First-principles data

Ta4Mo intermetallic (space group #166) by DFT (PBEsol) => density of states within about 0.2 eV of the Fermi energy 1.038 states/eV per atom, G_VRH 74.71 GPa, Young's modulus (Voigt–Reuss–Hill average) 201.4 GPa, elastic modulus C11 313.4 GPa, elastic modulus C12 181.1 GPa, elastic modulus C13 164.8 GPa
potassium manganese oxide (KMnO2) (space group #11) by r²SCAN+U => G 28.0 GPa, Young's modulus 73.5 GPa, Poisson ratio 0.31, mass per unit volume 3.53 g/cc, bulk modulus under hydrostatic loading 59.5 GPa, universal anisotropy index (5G_V/GR + KV/KR − 6) 3.3